DFT results

zirconium disulfide (ZrS$_2$), neutral S-on-Zr antisite defect in a sheet, under -0.75% of biaxial strain in its plane, 36-atom cell by LDA (remark: doubtful) => ionization energy 6.7 eV
zircon-type gadolinium chromate(V) by r2SCAN+U => calculated density 5.56 g/cm^3, energy relative to the most stable decomposition products -6 meV atom⁻¹